crystal  symmetry  method  unit cell volume [Å³]  number of formula units Z  volume per atom [Å³]
orthorhombic KCu2NbSe4  Ama2, orthorhombic  r2SCAN  838.1  4  26.19